Simulation summary

Within DFT (r2SCAN), BaSi2 (P6/mmm) is found to have an imaginary part of the interband dielectric function at 0.5 eV of 25, an imaginary part of the interband dielectric function at 0.75 eV of 35, an imaginary part of the interband dielectric function at 1 eV of 35, an imaginary part of the interband dielectric function at 1.25 eV of 12, an imaginary part of the interband dielectric function at 1.5 eV of 8.0 and an imaginary part of the interband dielectric function at 2 eV of 4.2.

Within DFT (PBEsol), the (110) surface of Ti5WRu4 (P4/mmm) (8.6 Å film) is found to have a surface energy γ of 2.86 J m-2.

Within BLYP, VRe (P2$_{1}$/m, monoclinic) (+1.5% shear strain between [010] and [100]) is found to have a density of states within about 0.2 eV of the Fermi energy of 0.633 states/eV per atom and an average Fermi velocity of 5.274 10⁵ m/s.

BaAg$_{2}$GeTe$_{4}$ (I222, orthorhombic) was studied in r2SCAN+rVV10, where its Pugh's ratio B/G equals 2.40, its longitudinal sound velocity equals 2.77 km s⁻¹, its transverse sound velocity equals 1.43 km s⁻¹, its average sound velocity equals 1.61 km s⁻¹, its Debye temperature θ$_{D}$ equals 151 K and its amorphous limit of the lattice thermal conductivity equals 0.31 W/mK.

Within DFT (PBEsol), Pd$_{7}$Ni (Fm$\bar{3}$m, cubic) (spins ferromagnetic) is found to have an average volume per atom of 14.1 Å^3/atom.

Within DFT (r2SCAN), Mn$_{5}$Si$_{3}$ (Cmmm, orthorhombic) is found to have an average Bader volume of Mn of 11.0 Å3 and an average Bader volume of Si of 13.8 Å3.

LaRu$_{2}$Si$_{2}$N (I4/mmm, tetragonal) (-3% uniaxial strain along [110]) was studied in DFT (r2SCAN), where its average volume per atom equals 15.8 Å^3/atom.

Ba$_{2}$AuSi (Cmcm, orthorhombic) was studied in DFT (r2SCAN), where its electric field gradient V$_{zz}$ at Si equals -3.36 ×10²¹ V/m² and its Si quadrupolar asymmetry parameter η$_{Q}$ equals 0.82.

Within DFT (r2SCAN), CaFe$_{2}$SiP (I4mm, tetragonal) is found to have a fractional change in magnetic moment per fractional change in volume of 0.55 and a bulk modulus of elasticity of 110 GPa.

Ga2Al2As3Sb (C2) (-1% biaxial strain in the (001) plane) was studied in DFT (PBEsol), where its strain energy equals 1.860 meV/atom and its mean in-plane normal stress in the tension-positive convention equals -1.244 GPa.

Sc2Zr6AsP3 (Amm2) was studied in PET-OMAD-S (machine-learned potential), where its polycrystalline shear modulus in the Voigt-Reuss-Hill approximation equals 63.94 GPa, its polycrystalline Young's modulus (Hill) equals 163.6 GPa, its Poisson's ratio (Voigt–Reuss–Hill average) equals 0.279, its v$_{L}$ (polycrystal) equals 5.858 km s⁻¹, its S-wave velocity of the polycrystalline material equals 3.244 km s⁻¹ and its Debye temperature from elastic constants equals 408.0 K.

Within SevenNet-l3i5 (machine-learned potential), In$_{2}$Al$_{4}$As$_{5}$P (P3m1, trigonal) is found to have a C$_{44}$ of 24.60 GPa, a Poisson's ratio (Voigt–Reuss–Hill average) of 0.290, a Vickers hardness (empirical model) of 4.345 GPa, a v$_{L}$ (polycrystal) of 4.858 km s⁻¹, a S-wave velocity of the polycrystalline material of 2.643 km s⁻¹ and a Debye temperature from elastic constants of 300.3 K.

Within GW (G0W0 from HSE06), Ga$_{6}$Se$_{5}$S (P3m1, trigonal) (at 6 GPa) is found to have a calculated band-gap energy of 1.75 eV.

NiTi(PO4)2 (P21/m) was studied in hybrid DFT (HSE06), where its highest Ni on-site moment magnitude within atom-centered spheres equals 1.72 Bohr magnetons.

K$_{2}$C$_{3}$O$_{5}$N$_{4}$ (P2$_{1}$/c, monoclinic) was studied in DFT (r2SCAN), where its heat of formation equals -0.53 eV atom⁻¹.

Within DFT (r2SCAN), MgAu$_{5}$Zn$_{6}$ (Immm, orthorhombic) is found to have a Fermi-level DOS projected onto Au 5d orbitals (per eV per Au atom) of 0.048 and a Fermi-level DOS projected onto Zn 3d orbitals (per eV per Zn atom) of 0.004.

Ba$_{5}$Ga$_{2}$As$_{6}$ (Pbam, orthorhombic) was studied in r2SCAN+rVV10, where its plasma energy ħω_p equals 0.31 eV, its root-mean-square Fermi velocity equals 1.81 ×10⁵ m/s, its smallest principal plasma frequency equals 0.13 eV, its maximum plasma frequency equals 0.47 eV and its ρλ product along the best axis equals 485 ×10⁻¹⁶ Ω m².

Within DFT (PBEsol), a V$_{\mathrm{O}}^{0}$ center (site 2 of 4) in W$_{2}$ReO$_{9}$ (Cmmm, orthorhombic) (24-atom cell, from the pure elements) is found to have a formation enthalpy of 4.35 eV.

Within DFT (r2SCAN), Dy$_{2}$Mn$_{12}$P$_{7}$ (P$\bar{6}$, hexagonal) (remark: 4f moments left out) is found to have a net magnetic moment μ of 0.00 μ_B/atom.

Within hybrid DFT (HSE06), PdAg$_{3}$Au$_{3}$In$_{5}$ (P3m1, trigonal) is found to have a density of states within about 0.4 eV of the Fermi energy of 0.336 states/eV per atom.

CeSF (P4/nmm, tetragonal) was studied in v2-sregTM, where its density of states within about 0.4 eV of the Fermi energy equals 1.073 states/eV per atom, its spin polarization near the Fermi level equals 94.97 % and its maximum local spin moment equals 0.923 Bohr magnetons.

alpha-Li$_{3}$BN$_{2}$ (at 5 GPa) was studied in hybrid DFT (HSE06), where its lowest zone-center optical phonon frequency (negative if imaginary) equals 94.79 cm^-1.

the (100) K$_{2}$SnBr$_{6}$ surface (P4/mnc, tetragonal) (a half-occupied layer of Br termination above a half-occupied layer of Br and K$_{2}$SnBr$_{2}$, from the bulk band edges) was studied in r2SCAN+rVV10, where its valence band maximum below the vacuum level equals 7.15 eV.

Within hybrid DFT (HSE06), Zn on Te's site in ZnTe (P63mc) (site 2b at 1/3 2/3 0.22) is found to have a transition level ε(+2/+1) measured from the VBM of 0.79 eV, a transition level ε(+2/+1) measured down from the CBM of 1.54 eV, a transition level ε(+1/0) measured from the VBM of 0.86 eV, a transition level ε(+1/0) measured down from the CBM of 1.47 eV, a transition level ε(0/-1) measured from the VBM of 1.56 eV and a transition level ε(0/-1) measured down from the CBM of 0.76 eV.